First-principles data

compound  space group  case  theory  E_g (HSE06 starting point for G₀W₀) [eV]
Cu2ZnMnIn2O6  Pm  start: HSE06  DFT (HSE06)  1.75